DFT results

- CaCoF6 [R-3]: r2SCAN+U (remark: the magnetic order is undecided) M_tot 1.00 μB per formula unit
- MgPt5Si [P4/mmm]: DFT-r2SCAN M_tot 0.00 μB per formula unit
- RuPd7Pt [Imm2]: DFT-PBEsol (remark: doubtful; another spin order may be lower) M_tot 3.18 μB per formula unit
- AgMg2AlS4 [I-4]: DFT-r2SCAN M_tot 0.00 μB per formula unit
- IrCo3 [Pmm2]: WC M_tot 4.51 μB per formula unit
- MgMn3SeTe3 [C2]: DFT (LDA) M_tot 0.00 μB per formula unit
- Gd2BrCl3 [P3m1]: r2SCAN+rVV10 (remark: the magnetic order is undecided) M_tot 16.00 μB per formula unit
- VMoPd10 [C2/m]: BEEF-vdW (remark: another spin order may be lower) M_tot 1.09 μB per formula unit
- RbCuS [Pnma]: r2SCAN+rVV10 M_tot 0.00 μB per formula unit
- Sm3WO6Cl3 [P63/m]: r2SCAN+rVV10 (remark: 4f moments left out) M_tot 0.00 μB per formula unit
- CsCl-type CoHf: DFT-PBEsol M_tot 0.45 μB per formula unit
- La2Mg3Al [P4332]: DFT-r2SCAN M_tot 0.00 μB per formula unit
- ScAl3C3 [P63/mmc]: DFT-r2SCAN M_tot 0.00 μB per formula unit
- GdCo2GeSi [I4mm]: DFT-PBEsol (remark: another spin order may be lower) M_tot 7.11 μB per formula unit
- SrCa2VF8 [P2/m]: r2SCAN+U M_tot 3.0 μB per formula unit
- AgBe3AlO5 [P-3m1]: DFT-r2SCAN M_tot 0.00 μB per formula unit